crystal  functional  remark  Cahill–Pohl κ_min at 300 K [W/(m K)]  high-temperature k_min from the Cahill model [W/(m K)]  longitudinal speed of sound [km s⁻¹]  shear wave velocity [km s⁻¹]
amorphous 41.9SnO2–16.3In2O3–20.9ZnO–20.9ZrO2 (mol%)  r²SCAN+rVV10  a learned potential made the glass  0.98  1.1  5.36  2.75